DFT results

Q: What does PBE+D3(BJ) give for ordered In0.25Ga0.75Se [P3m1, No. 156]?
A: The unit cell volume is 207.0 Å³ and the number of atoms in the cell is 8.

Task: estimate the DFT (PBEsol) result for titanium phosphide [P63/mmc, No. 194].
Answer: unit cell volume (8 atoms) 122.4 Å³

Q: What does r2SCAN meta-GGA give for MgCuGe [P4/nmm]?
A: The unit cell volume is 98.10 Å³ and the number of atoms in the cell is 6.

Task: estimate the SevenNet-0 (machine-learned potential) result for silver.
Answer: unit cell volume 72.37 Å³, number of atoms in the cell 4 and volume per atom 18.09 Å³